Computed values

With HSE06 + SOC, we obtain for CuGa₂AsSe₂ in #119 an a-axis Seebeck coefficient α_a (undoped, T = 600 K) of -471 μV/K, an a-axis Seebeck coefficient α_a (undoped, T = 900 K) of -305 μV/K, a S_c (undoped, 600 K) of -515 μV/K and a S_c (undoped, 900 K) of -338 μV/K.

With r2SCAN + SOC, we obtain for LaAgZnAs₂ in #156 (remark: The undoped crystal's own electrons and holes change the coefficient by 10 μV/K or more up to 10¹⁸ per cm³ at 600 K and up to 10¹⁹ at 900 K, and the second set's often at heavier doping and lower temperature too. Those values hang on the gap, and on giving electrons and holes the same relaxation time. r2SCAN usually makes a gap too narrow. HSE06 gives these bands a gap of 0.71 eV) an a-axis Seebeck coefficient α_a (undoped, T = 300 K) of 247 μV/K, an a-axis Seebeck coefficient α_a (undoped, T = 600 K) of 136 μV/K, an a-axis Seebeck coefficient α_a (undoped, T = 900 K) of 66 μV/K, a S_c (undoped, 300 K) of -441 μV/K, a S_c (undoped, 600 K) of -194 μV/K and a S_c (undoped, 900 K) of -44 μV/K.

Calculations on SrCaZnSb₂ in #36 with HSE06 + SOC yield a S_c (undoped, 300 K) of 542 μV/K, a S_c (undoped, 600 K) of 282 μV/K and a S_c (undoped, 900 K) of 194 μV/K.

Calculations on Cd₂BeO₃ in #36 with r2SCAN + SOC (remark: The undoped crystal's own electrons and holes change the coefficient by 10 μV/K or more up to 10¹⁸ per cm³ at 900 K, and the second set's often at heavier doping and lower temperature too. Those values hang on the gap, and on giving electrons and holes the same relaxation time. r2SCAN usually makes a gap too narrow. HSE06 gives these bands a gap of 2.15 eV) yield an a-axis Seebeck coefficient α_a (undoped, T = 900 K) of -650 μV/K, a thermopower S (undoped, b direction, 900 K) of -517 μV/K and a S_c (undoped, 900 K) of -228 μV/K.

With HSE06 + SOC, we obtain for Sn₂P₂Se₆ in #14 an intrinsic Seebeck coefficient at 900 K of -480 μV/K.

Calculations on LiSi₂B in #137 with r2SCAN + SOC yield a S_c (undoped, 900 K) of 582 μV/K.

Calculations on GeSb₂Te₄ in #160 with HSE06 + SOC yield an intrinsic Seebeck coefficient at 300 K of 15 μV/K, an intrinsic Seebeck coefficient at 600 K of 19 μV/K and an intrinsic Seebeck coefficient at 900 K of 16 μV/K.

Calculations on ZnInGaTe2Se2 in P1 with HSE06 + SOC yield an intrinsic Seebeck coefficient at 900 K of -617 μV/K.

With r2SCAN + SOC, we obtain for PdSiSe₃ in #12 (remark: The undoped crystal's own electrons and holes change the coefficient by 10 μV/K or more up to 10¹⁸ per cm³ at 900 K, and the second set's often at heavier doping and lower temperature too. Those values hang on the gap, and on giving electrons and holes the same relaxation time. r2SCAN usually makes a gap too narrow) an undoped thermopower at 600 K with ∇T along the direction of best electrical conduction of -836 μV/K, an undoped thermopower at 900 K with ∇T along the direction of best electrical conduction of -578 μV/K, a Seebeck coeff. (intrinsic, 2nd most conductive direction, 600 K) of -662 μV/K and a Seebeck coeff. (intrinsic, 2nd most conductive direction, 900 K) of -477 μV/K.

Calculations on beta-HgCrO₄ with r2SCAN + SOC yield an a-axis Seebeck coefficient α_a (undoped, T = 900 K) of -215 μV/K, a thermopower S (undoped, b direction, 900 K) of -114 μV/K and a S_c (undoped, 900 K) of -47 μV/K.

With r2SCAN + SOC, we obtain for Sn₅O₆ in #14 an intrinsic Seebeck coefficient at 900 K of -277 μV/K.

Calculations on Sn₃TeSeS in #11 with r2SCAN + SOC (remark: The undoped crystal's own electrons and holes change the coefficient by 10 μV/K or more up to 10¹⁹ per cm³ at 600 K and up to 10¹⁹ at 900 K, and the second set's often at heavier doping and lower temperature too. Those values, of which some even have their sign reversed, hang on the gap, and on giving electrons and holes the same relaxation time. r2SCAN usually makes a gap too narrow. HSE06 gives these bands a gap of 0.54 eV) yield an intrinsic Seebeck coefficient at 300 K of -114 μV/K, an intrinsic Seebeck coefficient at 600 K of -129 μV/K and an intrinsic Seebeck coefficient at 900 K of -126 μV/K.

With HSE06 + SOC, we obtain for Sc₄GeTe₄ in #12 an undoped thermopower at 300 K with ∇T along the direction of best electrical conduction of -23 μV/K, an undoped thermopower at 600 K with ∇T along the direction of best electrical conduction of -35 μV/K, an undoped thermopower at 900 K with ∇T along the direction of best electrical conduction of -38 μV/K, a Seebeck coeff. (intrinsic, 2nd most conductive direction, 300 K) of -26 μV/K, a Seebeck coeff. (intrinsic, 2nd most conductive direction, 600 K) of -39 μV/K and a Seebeck coeff. (intrinsic, 2nd most conductive direction, 900 K) of -45 μV/K.

Calculations on LaCuZnP₂ in #156 with HSE06 + SOC yield an intrinsic Seebeck coefficient at 300 K of -71 μV/K, an intrinsic Seebeck coefficient at 600 K of -52 μV/K and an intrinsic Seebeck coefficient at 900 K of -30 μV/K.

Calculations on Li₃CuO₃ in #136 with r2SCAN + SOC (remark: The undoped crystal's own electrons and holes change the coefficient by 10 μV/K or more up to 10¹⁸ per cm³ at 900 K, and the second set's often at heavier doping and lower temperature too. Those values hang on the gap, and on giving electrons and holes the same relaxation time. r2SCAN usually makes a gap too narrow; The holes are so heavy that they may hop rather than move in bands, which the calculation assumes) yield an a-axis Seebeck coefficient α_a (undoped, T = 900 K) of -700 μV/K.

With r2SCAN + SOC, we obtain for Bi₃InSn₂Se₈ in #12 (remark: The undoped crystal's own electrons and holes change the coefficient by 10 μV/K or more up to 10²⁰ per cm³ at 300 K, up to 10²⁰ at 600 K and up to 10²¹ at 900 K, and the second set's often at heavier doping and lower temperature too. Those values, of which some even have their sign reversed, hang on the gap, and on giving electrons and holes the same relaxation time. r2SCAN usually makes a gap too narrow. HSE06 gives these bands a gap of 0.08 eV) an intrinsic Seebeck coefficient at 300 K of -67 μV/K, an intrinsic Seebeck coefficient at 600 K of -61 μV/K and an intrinsic Seebeck coefficient at 900 K of -56 μV/K.

With HSE06, we obtain for NaCl-type DySb an intrinsic Seebeck coefficient at 300 K of -4 μV/K, an intrinsic Seebeck coefficient at 600 K of -9 μV/K and an intrinsic Seebeck coefficient at 900 K of -12 μV/K.

Calculations on SnNb3S6 in P63/mcm with HSE06 + SOC yield an a-axis Seebeck coefficient α_a (undoped, T = 300 K) of 10 μV/K, an a-axis Seebeck coefficient α_a (undoped, T = 600 K) of 20 μV/K, an a-axis Seebeck coefficient α_a (undoped, T = 900 K) of 30 μV/K, a S_c (undoped, 300 K) of 20 μV/K, a S_c (undoped, 600 K) of 69 μV/K and a S_c (undoped, 900 K) of 121 μV/K.

With r2SCAN + SOC, we obtain for BaSiTe3 in P-1 (remark: The undoped crystal's own electrons and holes change the coefficient by 10 μV/K or more up to 10¹⁸ per cm³ at 900 K, and the second set's often at heavier doping and lower temperature too. Those values hang on the gap, and on giving electrons and holes the same relaxation time. r2SCAN usually makes a gap too narrow. HSE06 gives these bands a gap of 1.43 eV) an undoped thermopower at 600 K with ∇T along the direction of best electrical conduction of 233 μV/K, an undoped thermopower at 900 K with ∇T along the direction of best electrical conduction of 65 μV/K, a Seebeck coeff. (intrinsic, 2nd most conductive direction, 600 K) of 100 μV/K, a Seebeck coeff. (intrinsic, 2nd most conductive direction, 900 K) of -48 μV/K, a S (undoped, third-best conducting axis, 600 K) of -589 μV/K and a S (undoped, third-best conducting axis, 900 K) of -392 μV/K.

Calculations on Cs5Nb2S4Cl9 in Immm with r2SCAN + SOC yield an intrinsic Seebeck coefficient at 900 K of 317 μV/K.

With r2SCAN + SOC, we obtain for Ba₂Mg₂P₃ in #12 (remark: The undoped crystal's own electrons and holes change the coefficient by 10 μV/K or more up to 10¹⁸ per cm³ at 600 K and up to 10¹⁹ at 900 K, and the second set's often at heavier doping and lower temperature too. Those values, of which some even have their sign reversed, hang on the gap, and on giving electrons and holes the same relaxation time. r2SCAN usually makes a gap too narrow. HSE06 gives these bands a gap of 0.94 eV) an intrinsic Seebeck coefficient at 300 K of -196 μV/K, an intrinsic Seebeck coefficient at 600 K of -149 μV/K and an intrinsic Seebeck coefficient at 900 K of -131 μV/K.

Calculations on CrB-type SrSi with r2SCAN + SOC (remark: The undoped crystal's own electrons and holes change the coefficient by 10 μV/K or more up to 10²¹ per cm³ at 300 K, up to 10²¹ at 600 K and up to 10²¹ at 900 K, and the second set's often at heavier doping and lower temperature too. Those values, of which some even have their sign reversed, hang on the overlap, and on giving electrons and holes the same relaxation time. r2SCAN can close a real gap) yield a S_c (undoped, 300 K) of 0 μV/K, a S_c (undoped, 600 K) of -5 μV/K and a S_c (undoped, 900 K) of -16 μV/K.

Calculations on Rb₂SnAs₂ in #72 with r2SCAN + SOC (remark: The undoped crystal's own electrons and holes change the coefficient by 10 μV/K or more up to 10¹⁸ per cm³ at 900 K, and the second set's often at heavier doping and lower temperature too. Those values hang on the gap, and on giving electrons and holes the same relaxation time. r2SCAN usually makes a gap too narrow) yield an a-axis Seebeck coefficient α_a (undoped, T = 600 K) of -673 μV/K, an a-axis Seebeck coefficient α_a (undoped, T = 900 K) of -325 μV/K, a thermopower S (undoped, b direction, 900 K) of -141 μV/K and a S_c (undoped, 900 K) of -382 μV/K.

Calculations on TlMo₃Te₃ in #176 with r2SCAN + SOC (remark: The undoped crystal's own electrons and holes change the coefficient by 10 μV/K or more up to 10²⁰ per cm³ at 300 K, up to 10²⁰ at 600 K and up to 10²⁰ at 900 K, and the second set's often at heavier doping and lower temperature too. Those values, of which some even have their sign reversed, hang on the overlap, and on giving electrons and holes the same relaxation time. r2SCAN can close a real gap. HSE06 gives these bands no gap) yield an a-axis Seebeck coefficient α_a (undoped, T = 300 K) of -16 μV/K, an a-axis Seebeck coefficient α_a (undoped, T = 600 K) of -41 μV/K, an a-axis Seebeck coefficient α_a (undoped, T = 900 K) of -68 μV/K, a S_c (undoped, 300 K) of 27 μV/K, a S_c (undoped, 600 K) of 8 μV/K and a S_c (undoped, 900 K) of -1 μV/K.